Simulation summary

crystal; symmetry; case; functional; S (600 K, doping 1e+18 cm⁻³) [μV/K]; S (600 K, doping 1e+19 cm⁻³) [μV/K]; S (600 K, doping 1e+20 cm⁻³) [μV/K]; S (600 K, doping 1e+21 cm⁻³) [μV/K]
rhombohedral BaCeO₃; R3̄c, no. 167; positive charge carriers (holes); r2SCAN + spin-orbit coupling; 687; 490; 302; 159